Simulation summary

According to DFT-LDA, wurtzite-stannite Cu2CdGeS4 (Pmn21) has a conventional cell volume of 299.7 Å³ and a number of atoms in the cell of 16. At the r²SCAN level, Ga3In4AgBa2 (P-4m2, no. 115) shows a unit cell volume (Z = 1) of 263.7 Å³. According to r2SCAN+rVV10, ZrSr6Se8 (Fm-3m, no. 225) has a unit cell volume of 1872 Å³, a number of atoms in the cell of 60 and a volume per atom of 31.20 Å³. At the HISS level, Al3MgBa (I-4m2, no. 119) shows a unit cell volume (Z = 2) of 249.8 Å³. At the r²SCAN level, Cs3Ge2BO7 (C2/c, no. 15) shows a unit cell volume of 949.5 Å³ and a number of formula units Z of 4. At the HSEsol level, Sr3Bi2 (R-3c) shows a unit cell volume (hexagonal axes) of 1348 Å³ and a number of formula units Z of 6. According to r²SCAN, Ni6BAs2 (P-62m) has a volume of the conventional unit cell of 97.56 Å³ and a number of formula units Z of 1. At the SevenNet-0 (machine-learned potential) level, AlSi2TaO8 (I-4m2, no. 119) shows a volume of the conventional unit cell of 239.0 Å³, a number of formula units Z of 2 and a volume per atom of 9.957 Å³. According to DFT-LDA, SnAgLi2 (Fm-3m, no. 225) has a unit cell volume (16 atoms) of 248.1 Å³. At the optB88-vdW level, stannite-type SnHgCu2Se4 shows a cell volume of 418.7 Å³ and a number of formula units Z of 2. At the PBE+U level, Cr2V3Sr5O15 (P-3m1, no. 164) shows a cell volume (25 atoms) of 311.5 Å³. At the HSE level, CaSr3SO3 (Pm-3m, no. 221) shows a conventional cell volume of 156.4 Å³ and a number of formula units Z of 1. At the r²SCAN level, Bi2In3Au9Sb (R3, no. 146) shows a conventional cell volume (hexagonal axes) of 1032 Å³ and a number of formula units Z of 3. At the HSE level, α-Po shows a cell volume V of 36.16 Å³ and a number of atoms in the cell of 1. At the r²SCAN level, InLa2H2 (I4/mmm, no. 139) shows a unit cell volume (10 atoms) of 214.7 Å³. At the HSE12s level, RuAuCd2In2 (P4/mmm) shows a unit cell volume of 539.7 Å³ and a number of formula units Z of 4. At the r²SCAN level, Cu2MgZrO4 (C2/m) shows a unit cell volume (16 atoms) of 201.9 Å³. According to r2SCAN+SOC, CaIrAl4Si2 (P4/mmm) has a unit cell volume of 143.5 Å³, a number of formula units Z of 1 and a volume per atom of 17.94 Å³. At the AFQMC level, zinc-blende SrO shows a cell volume V of 173.9 Å³ and a number of atoms in the cell of 8. At the OFR2 level, B11 AgTi (P4/nmm, no. 129) shows a cell volume (Z = 2) of 67.03 Å³ and a volume per atom of 16.76 Å³. According to r2SCAN+rVV10, K6SbO5Br (F-43m, no. 216) has a conventional cell volume (52 atoms) of 1282 Å³ and a volume per atom of 24.66 Å³. At the MACE-MPA-0 (machine-learned potential) level, Sn2In4FeSc2 (I4/mmm, no. 139) shows a cell volume of 412.2 Å³ and a number of atoms in the cell of 18. According to GFN1-xTB (tight binding), zinc-blende SiGe (F-43m) has a unit-cell volume of 185.1 Å³, a number of atoms in the cell of 8 and a volume per atom of 23.14 Å³. According to GGA-PBEsol, Cu2AgPt (Cmmm, no. 65) has a unit-cell volume (Z = 2) of 108.2 Å³ and a volume per atom of 13.53 Å³.